Calculated properties

formula	space group	system	functional	remark	result
tetragonal PbB₂S₄	I422	-	RPA@r2SCAN	doubtful: it includes the strain energy of another functional's geometry	formation energy -0.66 eV per atom
orthorhombic rubidium copper thorium telluride RbCuThTe₃	Cmcm	-	r2SCAN+rVV10	-	electron mass parallel to the a-axis 0.43 m₀; me* along b 1.3 m₀; electron effective mass me* along the c direction 1.5 m₀
C12H8N4Nd2O14	C2/c	-	r2SCAN+rVV10	-	avg. Bader vol. (Nd) 16.0 Å^3; avg. Bader vol. (C) 7.2 Å^3; avg. Bader vol. (O) 16.4 Å^3; avg. Bader vol. (N) 14.6 Å^3; avg. Bader vol. (H) 3.0 Å^3
tetragonal sodium lithium silver iodide NaLi₂AgI₄	I4̄2m	-1.5% strain applied along the [110] axis	DFT-r2SCAN	-	lowest zone-center optical phonon frequency (negative if imaginary) 34.08 cm-1; mean high-frequency relative permittivity 3.199; static refractive index n(0) averaged over directions 1.788
Pt8Cu2In	C2/m	-	DFT-r2SCAN	-	ratio of absorption cross-section to particle volume for a small sphere suspended in water at wavelengths of 400 to 700 nm 13 μm²/μm³; ratio of absorption cross-section to particle volume for a small sphere suspended in water at wavelengths of 700 to 1350 nm 2.9 μm²/μm³
ZnTaO3F	P-1	holes	r2SCAN+SOC	-	absolute Seebeck coefficient S(T = 300 K) at doping level N = 1e+18 cm⁻³ 689 uV/K; absolute Seebeck coefficient S(T = 300 K) at doping level N = 1e+19 cm⁻³ 491 uV/K; absolute Seebeck coefficient S(T = 300 K) at doping level N = 1e+20 cm⁻³ 298 uV/K; absolute Seebeck coefficient S(T = 300 K) at doping level N = 1e+21 cm⁻³ 132 uV/K
orthorhombic lanthanum copper nitride La₂CuN	Cmcm	-	DFT-r2SCAN	-	formation energy -0.81 eV per atom
P41212 SiO2(101) on Pbcm PbO(100)	-	-	r2SCAN+rVV10	-	smallest cross-interface atomic separation 2.32 angstrom